r²SCAN+rVV10 run on BaPdScSe3 (P21/m) finished: energy of formation = -1.66 eV per atom
r²SCAN with HSE06 band edges run on brannerite-type ZnV2O6 (C2/m, #12), point defect Mo_V (remark: further charges may be stable) finished: transition level above valence band (+1/0) = 3.19 eV, transition level below conduction band (+1/0) = 0.63 eV
r2SCAN run on ThCoSi3 (I4mm, #107) finished: energy of formation = -0.64 eV per atom
r2SCAN run on SrNi3P3 (Pm-3n, #223) finished: states at the Fermi level = 0.60 per eV per atom
vdW-DF3-opt2 run on cementite (Fe3C) finished: spin moment of Fe = 1.79 μB
r²SCAN+rVV10 run on Tl3YSc2Te6 (C2/m, #12) finished: distance to the next valence band = 0.92 eV
r²SCAN+rVV10 with HSE06 band edges run on Cu(111)/brookite-structured TiO2(110) interface finished: electron barrier = 0.437 eV
HISS run on LaCu2Ga3 (P6/mmm, #191) finished: density of states within about 0.2 eV of the Fermi level = 0.228 states/eV per atom
r2SCAN run on BaCaMn4Sb4 (Pm, #6) (remark: doubtful: it relaxed to a cell whose proportions differ from the given one's by over 8%) finished: energy of formation = -0.53 eV per atom
r²SCAN+rVV10 run on Y6Sn2BiTe3 (C2/m, #12) finished: electrons per atom (filled shells, Bi 6s) = 1.6, band centre from the Fermi level (filled shells, Bi 6s) = -11.32 eV, electrons per atom (filled shells, Bi 6p) = 3.9, band centre from the Fermi level (filled shells, Bi 6p) = -2.71 eV, electrons per atom (filled shells, Te 5s) = 1.7, band centre from the Fermi level (filled shells, Te 5s) = -12.44 eV
r²SCAN+rVV10 run on PtCr2O8 (C2/m, #12), T = 300 K finished: frequency below which heat is carried (50%) = 54 cm-1, frequency below which heat is carried (90%) = 204 cm-1
r²SCAN + spin-orbit coupling run on Tl2B2S5 (Cmcm, #63) finished: valence spin splitting = 0.00 meV, valence spin splitting coefficient α = 0.00 eV Å, conduction spin splitting = 0.00 meV, conduction spin splitting coefficient α = 0.00 eV Å
r²SCAN+U run on Rb2MnF6 (P63mc, #186) finished: elastic constant (C11) = 45.3 GPa, elastic constant (C12) = 18.4 GPa, elastic constant (C13) = 16.7 GPa, elastic constant (C33) = 37.6 GPa, elastic constant (C44) = 11.9 GPa
r2SCAN run on SrCaAg4 (Imm2, #44) finished: states at the Fermi level per eV per atom of its element (Sr 4d) = 0.49, states at the Fermi level per eV per atom of its element (Ca 3d) = 0.34, states at the Fermi level per eV per atom of its element (Ag 4d) = 0.026
PBEsol run on W2AlGaS8 (Cm, #8) finished: volume = 18.0 Å³ per atom
HSE06 run on Ta2NbO6 (P42/mnm, #136) finished: calculated band gap = 1.08 eV
r2SCAN run on Pd15AuIn4 (P4/mmm, #123) finished: wavelength (dip in reflectance) = 630 nm, reflectance (dip in reflectance) = 60 %
PBEsol+U run on CaRhF6 (R-3, #148) finished: strongest infrared line = 566 cm-1, strongest infrared line's intensity = 1127 km/mol, total infrared intensity = 2502 km/mol, highest polar longitudinal frequency = 657 cm-1
HSE06 run on FeCo2B, (010)-oriented slab, approx. thickness 10 Å, Ni instead of the outermost Co finished: net moment = 1.39 μB per atom
r²SCAN+rVV10 run on glassy 92.5TiO2·7.5La2O3 (remark: a learned potential made the glass; this method failed its lab check; its conductivities tend to be low) finished: Allen-Feldman thermal conductivity (100 K) = 0.483 W/(m K), Allen-Feldman thermal conductivity (150 K) = 0.710 W/(m K), Allen-Feldman thermal conductivity (200 K) = 0.876 W/(m K), Allen-Feldman thermal conductivity (250 K) = 0.994 W/(m K), Allen-Feldman thermal conductivity (400 K) = 1.19 W/(m K), Allen-Feldman thermal conductivity (500 K) = 1.25 W/(m K)
r²SCAN with HSE06 band edges run on epsilon-Bi2O3, point defect S_O, 8e site (0.13, 0.06, 0.83) finished: transition level above valence band (+3/+2) = 0.70 eV, transition level below conduction band (+3/+2) = 2.57 eV, transition level above valence band (+2/0) = 1.26 eV, transition level below conduction band (+2/0) = 2.02 eV, transition level above valence band (0/-2) = 3.17 eV
HSE06 run on CaSn(BO3)2 (R-3), Be on B's site finished: transition level above valence band (0/-1) = 1.25 eV, transition level below conduction band (0/-1) = 4.63 eV
r2SCAN run on YIrPO (P4/nmm, #129) finished: interband ε2 (3 eV) = 9.0, interband ε2 (5 eV) = 5.5
r²SCAN+U run on Na2Mn(SO4)2·4H2O (P21/c) finished: mean spins with what they induce (Mn) = 5 μB